DFT results

tetragonal LaAlGe (lanthanum aluminum germanide) in I4₁md, #109 | r2SCAN+SOC | unit-cell volume (Z = 4) 282.7 Å³ | volume per atom 23.56 Å³
cubic IrSnTa₆ in Pm-3, #200 | DFT-r2SCAN | unit-cell volume 141.9 Å³ | number of formula units Z 1
urea phase IV (CH₄N₂O) | PET-MAD-S 1.6+D3(BJ) (machine-learned potential) | unit-cell volume 131.9 Å³ | number of formula units Z 2
irarsite (AsIrS) in P2₁3, #198 | DFT-r2SCAN | unit-cell volume 196.7 Å³ | number of atoms in the cell 12
tetragonal Hf₃Pt₄ in I4/mmm, #139 | DFT-PBEsol | unit-cell volume 246.7 Å³ | number of atoms in the cell 14
orthorhombic Hg₃Se₄Zn in Amm2, #38 | PBEsol+U | unit-cell volume (16 atoms) 435.8 Å³
monoclinic InO₆Rb₃Tl₂ in C2/m, #12 | MACE-MPA-0 (machine-learned potential) | unit-cell volume (Z = 2) 408.9 Å³
Hf9Mo4Ge in P63/mmc | DFT-r2SCAN | unit-cell volume 562.5 Å³ | number of atoms in the cell 28